DFT results

WFeRh2 (P4/mmm) by r²SCAN → magnetic moment 0.49 μB per atom
Sn3In (Immm) by r²SCAN → Vzz(In) -4.50 ×10²¹ V/m², In-site field-gradient asymmetry parameter 0.43, abs(CQ) for In 84.0 MHz, highest nuclear quadrupole resonance frequency of indium 13.8 MHz
SmSF (P4/nmm) by r²SCAN → splitting of the top two valence bands 0.00 eV
ZrMg6Sc (P4/mmm) by r²SCAN → Sc 3d projected DOS at the Fermi level (states/eV per Sc atom) 0.41, Zr 4d projected DOS at the Fermi level (states/eV per Zr atom) 0.61
Al4CuPdSc2 (Amm2), on the lattice of Y2PdCuAl4 by r²SCAN → λ 0.252, 300 K electron mean free path 8.984 nm
Zr3ScN4 (Pm-3m), neutral N monovacancy (V_N) by r²SCAN → ΔM_tot per vacancy 0.00 Bohr magnetons
Dy2SrS4 (Pnma), at 300 K by r²SCAN → lattice thermal conductivity 2.3 W m⁻¹ K⁻¹, kL (no isotope scattering) 2.3 W m⁻¹ K⁻¹, lattice thermal conductivity at a grain size of 100 nm 1.6 W m⁻¹ K⁻¹, lattice thermal diffusivity (D_lat) 1.4 mm²/s, isochoric heat capacity Cv 1.58 MJ/(m³ K), anharmonic phonon linewidth as a percentage of phonon frequency (weighted by heat capacity) 2.2
MnMg2O3 (Immm) by r²SCAN+U → average Mg Bader charge 1.75 e, average Mn Bader charge 1.47 e, average O Bader charge -1.65 e